First-principles data

SrLaSi2 (Pmc21)
functional: DFT (r2SCAN)
unit-cell volume: 212.1 Å³
number of atoms in the cell: 8
volume per atom: 26.51 Å³

VW3N4 (Imm2)
functional: DFT (r2SCAN)
unit cell volume (16 atoms): 156.8 Å³

TaWRu (P3m1)
functional: PET-OMat-S (machine-learned potential)
unit-cell volume (Z = 1): 48.76 Å³

TaMo5 (P2/m)
functional: CHGNet 0.3.0 (machine-learned potential)
unit cell volume (6 atoms): 97.43 Å³

La2NP (R-3m)
functional: DFT-PBE
unit cell volume (hexagonal axes): 274.0 Å³
number of formula units Z: 3

CdSnSe2 (R-3m)
functional: MACE-MPA-0 (machine-learned potential)
unit cell volume (hexagonal axes, Z = 3): 309.4 Å³

B2 cobalt aluminide
functional: optB88-vdW
unit-cell volume: 22.83 Å³
number of formula units Z: 1

Hf5TiC4N2 (C2/m)
functional: BEEF-vdW
cell volume: 286.9 Å³
number of formula units Z: 2
volume per atom: 11.96 Å³

In2AlN2As (P3m1)
functional: DFT-PBEsol
unit cell volume: 208.5 Å³
number of atoms in the cell: 12

Cd3GeI8 (R-3m)
functional: r2SCAN+rVV10
unit cell volume (hexagonal axes, 36 atoms): 1294 Å³
volume per atom: 35.95 Å³

lithium hexafluoroarsenate (R-3)
functional: DFT (r2SCAN)
unit cell volume (hexagonal axes): 276.5 Å³
number of formula units Z: 3

Sr2IrPtIn4 (Amm2)
functional: r2SCAN+rVV10
conventional cell volume: 383.3 Å³
number of atoms in the cell: 16

Ti2Sn (P63/mmc)
functional: DFT (r2SCAN)
unit cell volume: 109.2 Å³
number of atoms in the cell: 6

Hf3Au5 (P4/mmm)
functional: DFT-PBEsol
conventional cell volume: 145.1 Å³
number of atoms in the cell: 8

TaPdCu4 (F-43m)
functional: DFT-PBEsol
cell volume (24 atoms): 303.1 Å³

NaPdPS4 (I4/mcm)
functional: SCAN+rVV10
cell volume V: 637.0 Å³
number of atoms in the cell: 28

TiMo (R-3m)
functional: DFT (r2SCAN)
volume of the unit cell (hexagonal axes): 97.16 Å³
number of formula units Z: 3

HfTi3Si2C6 (P3m1)
functional: SOGGA11
volume of the unit cell: 152.5 Å³
number of formula units Z: 1

Fe8Rh3Al (Pmmm)
functional: DFT (r2SCAN)
volume of the conventional unit cell (12 atoms): 150.6 Å³
volume per atom: 12.55 Å³

cesium zirconium iodide (Fm-3m)
functional: DFT-PBEsol
unit cell volume (36 atoms): 1537 Å³
volume per atom: 42.68 Å³

WMoRh3Al7 (P312)
functional: MACE-MPA-0 (machine-learned potential)
unit cell volume: 176.2 Å³
number of formula units Z: 1

Mg3Y2Sc (P4/mmm)
functional: DFT (r2SCAN)
unit cell volume: 157.3 Å³
number of formula units Z: 1
volume per atom: 26.21 Å³

SrCdGe (Pnma)
functional: DFT (r2SCAN)
unit cell volume: 307.4 Å³
number of formula units Z: 4

K4PbI6 (Pbam)
functional: PET-OMat-S+D3(BJ) (machine-learned potential)
unit cell volume: 891.0 Å³
number of atoms in the cell: 22